Computed values

LDA gives chromium mononitride (space group P6$_3$mc, no. 186) (remark: doubtful: it includes the strain energy of another functional's geometry) a relative energy E$_{rel}$ (reference: P63/mmc structure) of 18.80 meV/atom.